Simulation summary

Cu2MoO5 (#12) | DFT-HSE06 | magnetic moment 0.00 μB/formula unit
Mn2Fe2Rh5Hg3 (#25) | DFT-r2SCAN (remark: the magnetic order is undecided) | net magnetisation 18.23 μB per formula unit
K4H3Cl (#221) | rev-vdW-DF2 | magnetic moment per formula unit 0.00 μB
niningerite (magnesium sulfide) | DFT-HSE06 | net magnetic moment 0.00 μB per formula unit
RbIrIO6 (#149) | DFT-r2SCAN | magnetic moment 1.00 μB per formula unit
SrPbFeNbO6 (F-43m) | revTPSS (remark: not the ground state) | net magnetic moment 5.00 μB/formula unit
NbFeSb (F-43m) | DFT-r2SCAN | magnetic moment 0.00 μB per formula unit
Sr4Nb5O15 (C2/m) | DFT-r2SCAN | magnetic moment per formula unit 0.00 μB
W4Fe (I4/m) | BLYP (remark: another spin order may be lower) | magnetic moment per formula unit 2.16 μB
Tm2PtGe6 (#38) | DFT-r2SCAN (remark: 4f moments left out) | net moment per formula unit 0.00 μB
Ti3Mo2As4 (#12) | DFT-r2SCAN | total spin moment 0.00 μB per formula unit
Ba4BiZr2SbO12 (#146) | DFT-r2SCAN | total magnetic moment per formula unit 0.00 μB
K3ScBr6 (R3) | r²SCAN+rVV10 | total magnetic moment 0.00 μB/formula unit
ZnCdNi4O8 (#216) | PBEsol+U (remark: another spin order may be lower) | magnetic moment per formula unit 4.00 μB
ReFeCoGe (#216) | HISS (remark: another spin order may be lower) | magnetic moment 4.01 μB per formula unit
Ti8Sb (I4/mmm) | DFT-r2SCAN | net moment per formula unit 0.00 μB
La2PTe (#166) | DFT-PBE | magnetic moment per formula unit 0.00 μB
2H-chromium disulfide (#194) | r²SCAN+rVV10 | net magnetic moment 0.00 μB per formula unit
Hf4Fe3Rh (#47) | DFT-r2SCAN | net moment per formula unit 0.00 μB
XA-type Fe2NiAl | DFT (LDA) | total magnetic moment 4.51 μB/formula unit
K2CrSnBr6 (#14) | r²SCAN+U+rVV10 | net magnetic moment 4.0 μB per formula unit
Ni4Si3P (Pm) | DFT-r2SCAN | magnetic moment 0.00 μB/formula unit
Ti2Ni2SnSb (#160) | r²SCAN+rVV10 | magnetic moment 0.00 μB/formula unit
GdCuGa3 (#107) | PBEsol+U | magnetic moment 7.13 μB per formula unit